{"compound": "Bi2TbLi3", "space_group": "P-3m1", "system": "free carriers (electrons)", "method": "HSE06 hybrid DFT", "S (300 K, doping 1e+18 cm⁻³) [uV/K]": 1, "S (300 K, doping 1e+19 cm⁻³) [uV/K]": -116, "S (300 K, doping 1e+20 cm⁻³) [uV/K]": -119, "S (300 K, doping 1e+21 cm⁻³) [uV/K]": -47}
{"compound": "In3AsS3", "space_group": "Cm", "system": "mobile holes (h⁺)", "method": "HSE06+SOC", "S (300 K, doping 1e+18 cm⁻³) [uV/K]": 572, "S (300 K, doping 1e+19 cm⁻³) [uV/K]": 375, "S (300 K, doping 1e+20 cm⁻³) [uV/K]": 184, "S (300 K, doping 1e+21 cm⁻³) [uV/K]": 30}
{"compound": "SrHI (strontium hydride iodide)", "space_group": "P4/nmm", "system": "free carriers (electrons)", "method": "HSE06+SOC", "S (300 K, doping 1e+18 cm⁻³) [uV/K]": -446, "S (300 K, doping 1e+19 cm⁻³) [uV/K]": -253, "S (300 K, doping 1e+20 cm⁻³) [uV/K]": -104, "S (300 K, doping 1e+21 cm⁻³) [uV/K]": -33}
{"compound": "MgSrGe2O6", "space_group": "C2/c", "system": "free carriers (electrons)", "method": "HSE06+SOC", "S (300 K, doping 1e+18 cm⁻³) [uV/K]": -373, "S (300 K, doping 1e+19 cm⁻³) [uV/K]": -185, "S (300 K, doping 1e+20 cm⁻³) [uV/K]": -55}
{"compound": "TiPbO4", "space_group": "I41md", "system": "free carriers (electrons)", "method": "r2SCAN+SOC", "S (300 K, doping 1e+18 cm⁻³) [uV/K]": -473, "S (300 K, doping 1e+19 cm⁻³) [uV/K]": -281, "S (300 K, doping 1e+20 cm⁻³) [uV/K]": -117, "S (300 K, doping 1e+21 cm⁻³) [uV/K]": -35}
{"compound": "MgCuLaSe3", "space_group": "P21/m", "system": "mobile holes (h⁺)", "method": "HSE06+SOC", "S (300 K, doping 1e+18 cm⁻³) [uV/K]": 533, "S (300 K, doping 1e+19 cm⁻³) [uV/K]": 338, "S (300 K, doping 1e+20 cm⁻³) [uV/K]": 163, "S (300 K, doping 1e+21 cm⁻³) [uV/K]": 31}
{"compound": "Sb2TeSe2", "space_group": "R-3m", "system": "free carriers (electrons)", "method": "r2SCAN+SOC", "remark": "The undoped crystal's own electrons and holes change the coefficient by 10 μV/K or more up to 10¹⁸ per cm³ at 600 K and up to 10¹⁹ at 900 K, and the second set's often at heavier doping and lower temperature too. Those values hang on the gap, and on giving electrons and holes the same relaxation time. r2SCAN usually makes a gap too narrow. HSE06 gives these bands a gap of 0.50 eV", "S (300 K, doping 1e+18 cm⁻³) [uV/K]": -345, "S (300 K, doping 1e+19 cm⁻³) [uV/K]": -191, "S (300 K, doping 1e+21 cm⁻³) [uV/K]": -60}
{"compound": "In3VO7", "space_group": "Cmcm", "system": "holes", "method": "HSE06+SOC", "S (300 K, doping 1e+18 cm⁻³) [uV/K]": 615, "S (300 K, doping 1e+19 cm⁻³) [uV/K]": 419, "S (300 K, doping 1e+20 cm⁻³) [uV/K]": 239, "S (300 K, doping 1e+21 cm⁻³) [uV/K]": 126}
{"compound": "NbNaSe2", "space_group": "P63/mmc", "system": "mobile holes (h⁺)", "method": "r2SCAN+SOC", "remark": "The undoped crystal's own electrons and holes change the coefficient by 10 μV/K or more up to 10¹⁸ per cm³ at 600 K and up to 10¹⁹ at 900 K, and the second set's often at heavier doping and lower temperature too. Those values hang on the gap, and on giving electrons and holes the same relaxation time. r2SCAN usually makes a gap too narrow. HSE06 gives these bands a gap of 0.97 eV", "S (300 K, doping 1e+18 cm⁻³) [uV/K]": 452, "S (300 K, doping 1e+19 cm⁻³) [uV/K]": 258, "S (300 K, doping 1e+21 cm⁻³) [uV/K]": 48}
{"compound": "PtSeS", "space_group": "P3m1", "system": "holes", "method": "r2SCAN+SOC", "remark": "The undoped crystal's own electrons and holes change the coefficient by 10 μV/K or more up to 10¹⁸ per cm³ at 300 K, up to 10¹⁹ at 600 K and up to 10²⁰ at 900 K, and the second set's often at heavier doping and lower temperature too. Those values, of which some even have their sign reversed, hang on the gap, and on giving electrons and holes the same relaxation time. r2SCAN usually makes a gap too narrow. HSE06 gives these bands a gap of 0.58 eV", "S (300 K, doping 1e+18 cm⁻³) [uV/K]": 451, "S (300 K, doping 1e+19 cm⁻³) [uV/K]": 316, "S (300 K, doping 1e+20 cm⁻³) [uV/K]": 150, "S (300 K, doping 1e+21 cm⁻³) [uV/K]": 43}
{"compound": "SbSBr (antimony sulfobromide)", "space_group": "Pnma", "system": "mobile holes (h⁺)", "method": "r2SCAN+SOC", "S (300 K, doping 1e+18 cm⁻³) [uV/K]": 561, "S (300 K, doping 1e+19 cm⁻³) [uV/K]": 365, "S (300 K, doping 1e+20 cm⁻³) [uV/K]": 191, "S (300 K, doping 1e+21 cm⁻³) [uV/K]": 95}
{"compound": "phase III potassium nitrate", "system": "mobile holes (h⁺)", "method": "r2SCAN+SOC", "S (300 K, doping 1e+18 cm⁻³) [uV/K]": 691, "S (300 K, doping 1e+19 cm⁻³) [uV/K]": 492, "S (300 K, doping 1e+20 cm⁻³) [uV/K]": 297, "S (300 K, doping 1e+21 cm⁻³) [uV/K]": 127}
{"compound": "MgSrH4", "space_group": "Cmc21", "system": "mobile holes (h⁺)", "method": "HSE06+SOC", "S (300 K, doping 1e+18 cm⁻³) [uV/K]": 468, "S (300 K, doping 1e+19 cm⁻³) [uV/K]": 274, "S (300 K, doping 1e+20 cm⁻³) [uV/K]": 109, "S (300 K, doping 1e+21 cm⁻³) [uV/K]": 55}
{"compound": "Sc2W3O12", "space_group": "Pbcn", "system": "holes", "method": "r2SCAN+SOC", "remark": "The holes are so heavy that they may hop rather than move in bands, which the calculation assumes", "S (300 K, doping 1e+18 cm⁻³) [uV/K]": 711, "S (300 K, doping 1e+19 cm⁻³) [uV/K]": 512, "S (300 K, doping 1e+20 cm⁻³) [uV/K]": 316, "S (300 K, doping 1e+21 cm⁻³) [uV/K]": 128}
{"compound": "CoSc7Br12", "space_group": "R-3", "system": "electrons", "method": "r2SCAN+SOC", "remark": "The undoped crystal's own electrons and holes change the coefficient by 10 μV/K or more up to 10²⁰ per cm³ at 300 K, up to 10²¹ at 600 K and up to 10²¹ at 900 K, and the second set's often at heavier doping and lower temperature too. Those values, of which some even have their sign reversed, hang on the gap, and on giving electrons and holes the same relaxation time. r2SCAN usually makes a gap too narrow. HSE06 gives these bands a gap of 0.64 eV; The electrons are so heavy that they may hop rather than move in bands, which the calculation assumes", "S (300 K, doping 1e+18 cm⁻³) [uV/K]": 205, "S (300 K, doping 1e+19 cm⁻³) [uV/K]": 66, "S (300 K, doping 1e+20 cm⁻³) [uV/K]": -272, "S (300 K, doping 1e+21 cm⁻³) [uV/K]": -95}
{"compound": "CuAu-ordered Ga0.5Al0.5As", "system": "free carriers (electrons)", "method": "HSE06+SOC", "S (300 K, doping 1e+18 cm⁻³) [uV/K]": -342, "S (300 K, doping 1e+19 cm⁻³) [uV/K]": -166, "S (300 K, doping 1e+20 cm⁻³) [uV/K]": -69, "S (300 K, doping 1e+21 cm⁻³) [uV/K]": -38}